DFT results

Within r2SCAN meta-GGA, LaNi4As3 (P4/mmm) is found to have a cell volume V of 127.5 Å³, a number of atoms in the cell of 8 and a volume per atom of 15.94 Å³.

Within r2SCAN meta-GGA, Ag2O3 (Fdd2) is found to have a cell volume (Z = 8) of 500.3 Å³ and a volume per atom of 12.51 Å³.

C49 TiSi2 was studied in HSE06 hybrid DFT, where its unit cell volume equals 168.1 Å³ and its number of formula units Z equals 4.

Zr3Fe2CoGa3 (P-6) was studied in DFT (PBEsol), where its unit-cell volume (9 atoms) equals 135.8 Å³.